DFT results

| crystal | space group | method | result |
|---|---|---|---|
| Ca2AlF8 | C2/m, No. 12 | r²SCAN | Al–F nearest-neighbor distance 1.79 Å; Ca–F nearest-neighbor distance 2.26 Å |
| BaWF6 | C2/m, No. 12 | r2SCAN+U | W–F nearest-neighbor distance 1.95 Å; Ba–F nearest-neighbor distance 2.74 Å |
| yttrium scandate (YScO3) | R-3, No. 148 | r²SCAN | Sc–O nearest-neighbor distance 2.09 Å; Y–O nearest-neighbor distance 2.21 Å |
| Pb2WF8 | P-1, No. 2 | r2SCAN+U+rVV10 | W–F nearest-neighbor distance 1.94 Å; Pb–F nearest-neighbor distance 2.29 Å |
| C16H18N4O2 | P-1, No. 2 | r2SCAN+rVV10 | H–N nearest-neighbor distance 1.02 Å; C–H nearest-neighbor distance 1.08 Å; C–O nearest-neighbor distance 1.24 Å; C–N nearest-neighbor distance 1.33 Å |
| Tl2AgSrBr5 | Cmc2_1, No. 36 | r2SCAN+rVV10 | Ag–Br nearest-neighbor distance 2.61 Å; Sr–Br nearest-neighbor distance 3.01 Å; Tl–Br nearest-neighbor distance 3.24 Å |
| CH3O3 | P2_1/c, No. 14 | r2SCAN+rVV10 | H–O nearest-neighbor distance 0.98 Å; C–O nearest-neighbor distance 1.23 Å |
| CaNi3 | R-3m, No. 166 | r²SCAN | nearest-neighbour spacing d(Ni–Ni) 2.39 Å; Ca–Ni nearest-neighbor distance 2.86 Å |
| Na2NiSe2 | Cmc2_1, No. 36 | r²SCAN | Ni–Se nearest-neighbor distance 2.35 Å; Na–Se nearest-neighbor distance 2.93 Å |
| Cs3AcBi2Te6 | C2/m | r2SCAN+rVV10 | Bi–Te nearest-neighbor distance 3.17 Å; Ac–Te nearest-neighbor distance 3.32 Å; Cs–Te nearest-neighbor distance 3.74 Å |
| LaPdSi3 | P2/m | r²SCAN | nearest-neighbour spacing d(Si–Si) 2.34 Å; Pd–Si nearest-neighbor distance 2.40 Å; La–Si nearest-neighbor distance 3.13 Å |
| Ba6PoSe5 | C2/m, No. 12 | r2SCAN+rVV10 | Ba–Se nearest-neighbor distance 3.23 Å; Ba–Po nearest-neighbor distance 3.46 Å |
| (NH4)2ReI6 | P4/mnc, No. 128 | r2SCAN+rVV10 | N–H nearest-neighbor distance 1.03 Å; Re–I nearest-neighbor distance 2.73 Å |
| BaHg2Br6 | C2/c, No. 15 | r2SCAN+rVV10 | Hg–Br nearest-neighbor distance 2.50 Å; Ba–Br nearest-neighbor distance 3.27 Å |
| ordered WTe0.5S1.5 | P-6m2, No. 187 | r2SCAN+rVV10 | W–S nearest-neighbor distance 2.43 Å; W–Te nearest-neighbor distance 2.69 Å |
| Ni2ZnGa | Fm-3m, No. 225 | r²SCAN | Ni–Ga nearest-neighbor distance 2.48 Å; Ni–Zn nearest-neighbor distance 2.48 Å |
| CuMg14AlO16 | P4/mmm, No. 123 | r²SCAN | Al–O nearest-neighbor distance 1.93 Å; Mg–O nearest-neighbor distance 1.95 Å; Cu–O nearest-neighbor distance 2.09 Å |
| AgAuF5 | P-1 | r²SCAN | Au–F nearest-neighbor distance 1.93 Å; Ag–F nearest-neighbor distance 2.02 Å |
| C5H11N3S | P2_1/c, No. 14 | r2SCAN+rVV10 | H–N nearest-neighbor distance 1.01 Å; C–H nearest-neighbor distance 1.09 Å; C–N nearest-neighbor distance 1.29 Å; C–S nearest-neighbor distance 1.69 Å |
| Co3Ni4 | I4/mmm, No. 139 | r²SCAN | nearest-neighbour spacing d(Co–Co) 2.46 Å; nearest-neighbour spacing d(Ni–Ni) 2.46 Å |
| Tl2PbZrS4 | C2/c, No. 15 | r2SCAN+rVV10 | Zr–S nearest-neighbor distance 2.54 Å; Pb–S nearest-neighbor distance 2.92 Å; Tl–S nearest-neighbor distance 3.04 Å |
| ScZrGe | I4/mmm, No. 139 | r²SCAN | Zr–Ge nearest-neighbor distance 2.79 Å; nearest-neighbour spacing d(Sc–Sc) 2.82 Å |
| Sr2IrCuC | P4/mmm, No. 123 | r²SCAN | Ir–C nearest-neighbor distance 1.92 Å; Sr–C nearest-neighbor distance 2.73 Å; Sr–Cu nearest-neighbor distance 3.34 Å |
| PdAu3In | Cmcm | r²SCAN | nearest-neighbour spacing d(Au–Au) 2.85 Å; Pd–In nearest-neighbor distance 2.85 Å |
| LaAgOSe | P4/nmm, No. 129 | r²SCAN | La–O nearest-neighbor distance 2.39 Å; Ag–Se nearest-neighbor distance 2.77 Å |
| YRhZnSi2 | I-4m2, No. 119 | r²SCAN | nearest-neighbour spacing d(Si–Si) 2.35 Å; Rh–Si nearest-neighbor distance 2.44 Å; Zn–Si nearest-neighbor distance 2.44 Å; Y–Si nearest-neighbor distance 3.05 Å |
| Al3(PO4)2F3·7H2O | P-1, No. 2 | r2SCAN+rVV10 | H–O nearest-neighbor distance 0.97 Å; P–O nearest-neighbor distance 1.52 Å; H–F nearest-neighbor distance 1.59 Å; Al–F nearest-neighbor distance 1.82 Å; Al–O nearest-neighbor distance 1.82 Å |
| Ca3Y5S8 | R-3m, No. 166 | r²SCAN | Y–S nearest-neighbor distance 2.77 Å; Ca–S nearest-neighbor distance 2.80 Å |
| Zr2ON2 | Cm, No. 8 | r²SCAN | Zr–N nearest-neighbor distance 2.08 Å; Zr–O nearest-neighbor distance 2.09 Å |
| CaAl4S7 | Pmn2_1, No. 31 | r²SCAN | Al–S nearest-neighbor distance 2.23 Å; Ca–S nearest-neighbor distance 2.75 Å |
| Sr2InAlTe5 | Cmc2_1, No. 36 | r2SCAN+rVV10 | Al–Te nearest-neighbor distance 2.57 Å; In–Te nearest-neighbor distance 2.80 Å; Sr–Te nearest-neighbor distance 3.33 Å |
| SrPtSn2 | P2_1/m, No. 11 | r²SCAN | Pt–Sn nearest-neighbor distance 2.63 Å; Sr–Sn nearest-neighbor distance 3.53 Å |